First-principles data

Compound  Space group  System  Functional  Remark  Result
BaSrAgCuO4  Pmmm  -  MGGAC  -  DOS within ~0.2 eV of E_F 0.153 states/eV per atom
Rb2Ga2As2O7  P-3m1  -  DFT-r2SCAN  -  electron density-of-states effective mass 2.9 mₑ; 300 K effective density of conduction-band states N_C 1.2e+20 cm⁻³; CB1–CB2 separation 0.69 eV; m_h 7.4 mₑ; hole DOS effective mass 23 mₑ; N_V (300 K) 2.7e+21 cm⁻³
ThRh2Ge2  I4/mmm  -  DFT-r2SCAN  -  modulus of rigidity (G) 74.5 GPa; Young's modulus 193 GPa; Poisson's ratio 0.30; theoretical density 10.7 g cm⁻³; B 159 GPa; universal elastic anisotropy (A_U) 0.36
SnGeSi2O8  Cmm2  -  PET-OMAD-S (machine-learned potential)  -  bulk modulus K 240 GPa
a-B–Mg–Si–O (23.7 at.% B, 12.9 at.% Mg, 5 at.% Si and 58.4 at.% O)  -  -  r²SCAN+rVV10  a learned potential made the glass  mean Z*_B 2.15 e; mean Z*_Mg 2.04 e; mean Z*_O -1.59 e; mean Z*_Si 3.19 e
β-potassium borohydride  -  -  DFT-r2SCAN  -  K/G 1.65; compressional wave velocity 4.90 km/s; v_t 2.84 km/s; mean acoustic wave velocity 3.15 km/s; Debye temperature (Θ_D) 410 K; minimum lattice contribution to the thermal conductivity 1.1 W m⁻¹ K⁻¹
Sr2NiUO6  P21/c  -  r²SCAN+U  -  net magnetization 0.00 μ_B/atom
K2SrCeSe4  P2/m  -  r²SCAN+rVV10  -  K phonon band center 118 1/cm; Sr phonon band center 122 1/cm; Ce phonon band center 123 1/cm; Se phonon band center 120 1/cm
rocksalt strontium oxide  -  -  diffusion Monte Carlo on cohesion (with LDA's fixed nodes, against r²SCAN)  -  diffusion Monte Carlo correction to the cohesive energy -0.06 eV per atom
C5H2F4N2  P21/c  -  r²SCAN+rVV10  -  energy above the hull (EAH) 248 meV per atom; atomisation energy per atom 5.01 eV per atom; theoretical density 2.02 g cm⁻³
Ca2LaTaO6  R-3  -  vdW-DF-cx  doubtful: it includes the strain energy of another functional's geometry  heat of formation -3.28 eV per atom
InSnCu2  P-3m1  P-3m1 order with 25% unlike pairs  PET-OMat-S (machine-learned potential)  -  energy relative to the P-3m1 ordering with 50% unlike pairs 6.073 meV per atom